Task: estimate the rev-vdW-DF2 result for C2Cl4F2 (C2/m, No. 12).
Answer: unit cell volume (16 atoms) 311.4 Å³